First-principles data

With r²SCAN+rVV10, we obtain for Ag3InTiS4 (P-43m) an effective mass of electrons of 1.20 m0.